GGA-PBE gives AgInOTe [P3m1] a volume of the conventional unit cell of 93.50 Å³ and a number of formula units Z of 1.
r²SCAN predicts that Ba3Ca [Pm-3m] has a volume of the conventional unit cell of 243.4 Å³, a number of formula units Z of 1 and a volume per atom of 60.84 Å³.
HSE12 gives Zr2Ru [P-3m1] a volume of the conventional unit cell (Z = 2) of 111.7 Å³.
r²SCAN gives CsScO2 [P63/mmc] a volume of the conventional unit cell (Z = 2) of 129.0 Å³ and a volume per atom of 16.13 Å³.
r2SCAN+U predicts that Rb2Y2FeO5 [P1] has a volume of the conventional unit cell of 323.0 Å³, a number of atoms in the cell of 20 and a volume per atom of 16.15 Å³.
GGA-PBEsol predicts that GaBNP [P3m1] has a volume of the conventional unit cell of 46.80 Å³ and a number of formula units Z of 1.
GGA-PBEsol predicts that Cu6AlPb [Pmm2] has a volume of the conventional unit cell of 108.0 Å³, a number of atoms in the cell of 8 and a volume per atom of 13.50 Å³.
GGA-PBEsol predicts that Pb2HgSe2Te [Cm] has a volume of the conventional unit cell (12 atoms) of 351.6 Å³.
r²SCAN predicts that La6Ru2Zn [C2/m] has a volume of the conventional unit cell (Z = 2) of 506.3 Å³.
r2SCAN+U predicts that SrSCl [C2/m] has a volume of the conventional unit cell of 379.3 Å³ and a number of formula units Z of 4.
PET-OMAD-S (machine-learned potential) predicts that ScHfP2 [P4/mmm] has a volume of the conventional unit cell (Z = 1) of 70.42 Å³.
WC gives zincblende AlP [F-43m] a volume of the conventional unit cell of 163.7 Å³ and a number of atoms in the cell of 8.
r2SCAN+rVV10 predicts that Sn2Mo2SSe7 [P3m1] has a volume of the conventional unit cell (12 atoms) of 272.5 Å³ and a volume per atom of 22.71 Å³.
r²SCAN predicts that LuAu3As2 [C2/m] (remark: doubtful: it relaxed to a cell whose proportions differ from the given one's by over 8%) has a volume of the conventional unit cell of 517.4 Å³, a number of formula units Z of 4 and a volume per atom of 21.56 Å³.
GGA-PBE gives hcp Mg [P63/mmc] a volume of the conventional unit cell of 45.90 Å³ and a number of atoms in the cell of 2.
GFN1-xTB (tight binding) gives SiGe3 [P-4m2] a volume of the conventional unit cell (4 atoms) of 94.88 Å³.
HSE12s gives LiNbPtZn [F-43m] a volume of the conventional unit cell (Z = 4) of 230.2 Å³ and a volume per atom of 14.39 Å³.
r2SCAN+D3(BJ)-ATM gives Cs2RhF4Cl2 [I4/mmm] a volume of the conventional unit cell (18 atoms) of 405.6 Å³.
r²SCAN gives Cr6Ru [Fmmm] a volume of the conventional unit cell (28 atoms) of 369.9 Å³.
GGA-PBE predicts that ScAl3B2N6 [P3m1] has a volume of the conventional unit cell of 116.6 Å³ and a number of formula units Z of 1.
r²SCAN gives Zn4PS2Br [I-42m] a volume of the conventional unit cell (16 atoms) of 339.8 Å³.
BEEF-vdW gives V10CoNi [C2/m] a volume of the conventional unit cell (24 atoms) of 309.9 Å³.
GGA-PBEsol predicts that fergusonite LuNbO4 [C2/c] has a volume of the conventional unit cell (24 atoms) of 281.4 Å³ and a volume per atom of 11.72 Å³.
HISS gives Mg4PdAg2 [R-3m] a volume of the conventional unit cell (hexagonal axes, Z = 3) of 410.1 Å³.